Computed values

| compound | space group | method | result |
|---|---|---|---|
| monoclinic Bi2Ir | #14 | r2SCAN+rVV10 | ρλ figure of merit along the worst transport axis 363 ×10⁻¹⁶ Ω m² |
| V3Rh7 | C2/m | r2SCAN | ρλ figure of merit along the worst transport axis 16.6 ×10⁻¹⁶ Ω m² |
| tetragonal CaLaMg | #129 | r2SCAN | ρλ figure of merit along the worst transport axis 22.5 ×10⁻¹⁶ Ω m²; transport spin polarisation -10 % |
| rhombohedral Ca2Pd6Pt3Sr | #166 | r2SCAN | ρλ figure of merit along the worst transport axis 23.6 ×10⁻¹⁶ Ω m² |